Crystal & Space group & Method & Result \\
\hline
Co3PdGa4 & Pmmm & r²SCAN + spin-orbit coupling & m$_{orb}$(Pd) for M ∥ b 0.004 Bohr magnetons; orbital contribution to the Pd magnetic moment with spins oriented along the c axis 0.004 Bohr magnetons \\
CoCuSb2 & P-3m1 & r²SCAN + spin-orbit coupling & orbital contribution to the Co magnetic moment with spins oriented along the c axis 0.010 Bohr magnetons \\
CaCoNiAs$_2$ & I$\bar{4}$m2, #119 & r²SCAN + spin-orbit coupling & orbital contribution to the Co magnetic moment with spins oriented along the c axis 0.065 Bohr magnetons; orbital contribution to the Ni magnetic moment with spins oriented along the c axis 0.027 Bohr magnetons; orbital moment μ$_L$ of Co for spins parallel to the a axis 0.052 Bohr magnetons; orbital moment μ$_L$ of Ni for spins parallel to the a axis 0.009 Bohr magnetons \\
ZrCo2Zn & Fm-3m & r²SCAN + spin-orbit coupling & orbital contribution to the Co magnetic moment with spins oriented along the c axis 0.052 Bohr magnetons; orbital moment μ$_L$ of Co for spins parallel to the a axis 0.053 Bohr magnetons \\
La$_2$Co$_2$SnSi & P4mm, #99 & r²SCAN + spin-orbit coupling & orbital contribution to the Co magnetic moment with spins oriented along the c axis 0.063 Bohr magnetons; orbital moment μ$_L$ of Co for spins parallel to the a axis 0.071 Bohr magnetons \\
TiFe2Rh & F-43m & r²SCAN + spin-orbit coupling & orbital moment μ$_L$ of Ti for spins parallel to the a axis -0.015 Bohr magnetons; orbital moment μ$_L$ of Rh for spins parallel to the a axis 0.035 Bohr magnetons \\
Zr2Co3Zn & R-3m & r²SCAN + spin-orbit coupling & orbital contribution to the Co magnetic moment with spins oriented along the c axis 0.062 Bohr magnetons; orbital moment μ$_L$ of Co for spins parallel to the a axis 0.083 Bohr magnetons \\
Ti$_3$Mn$_3$GeSi$_2$ & P$\bar{6}$2m, #189 & r²SCAN + spin-orbit coupling & orbital contribution to the Ge magnetic moment with spins oriented along the c axis 0.002 Bohr magnetons; orbital moment μ$_L$ of Ge for spins parallel to the a axis 0.001 Bohr magnetons \\
MnCoRh2 & P4/mmm & r²SCAN + spin-orbit coupling & orbital contribution to the Co magnetic moment with spins oriented along the c axis 0.073 Bohr magnetons; orbital moment μ$_L$ of Co for spins parallel to the a axis 0.079 Bohr magnetons \\
TiFeRhSi & F-43m & r²SCAN + spin-orbit coupling & orbital contribution to the Rh magnetic moment with spins oriented along the c axis 0.008 Bohr magnetons; orbital moment μ$_L$ of Rh for spins parallel to the a axis 0.002 Bohr magnetons \\
Nb$_3$FeN & Cmcm, #63 & r²SCAN + spin-orbit coupling & orbital moment μ$_L$ of Fe for spins parallel to the a axis 0.054 Bohr magnetons; m$_{orb}$(Fe) for M ∥ b 0.054 Bohr magnetons \\
Cs$_2$FeCrS$_4$ & Fddd, #70 & r²SCAN + spin-orbit coupling & orbital contribution to the Cr magnetic moment with spins oriented along the c axis -0.024 Bohr magnetons; m$_{orb}$(Cr) for M ∥ b -0.023 Bohr magnetons \\
CaCo2B2N & I4/mmm & r²SCAN + spin-orbit coupling & orbital contribution to the Co magnetic moment with spins oriented along the c axis 0.033 Bohr magnetons; orbital moment μ$_L$ of Co for spins parallel to the a axis 0.048 Bohr magnetons \\
Ni$_4$AuGa & C2/m, #12 & r²SCAN + spin-orbit coupling & m$_{orb}$(Au) for M ∥ b 0.016 Bohr magnetons \\
V6FeSn & Pm-3 & r²SCAN + spin-orbit coupling & orbital contribution to the V magnetic moment with spins oriented along the c axis -0.008 Bohr magnetons; m$_{orb}$(V) for M ∥ b -0.008 Bohr magnetons \\
Mn$_2$PdO$_6$ & P$\bar{3}$1m, #162 & r²SCAN + spin-orbit coupling & orbital contribution to the Mn magnetic moment with spins oriented along the c axis -0.017 Bohr magnetons; orbital magnetic moment of manganese with spins along [1 $\bar{1}$ 0] -0.012 Bohr magnetons \\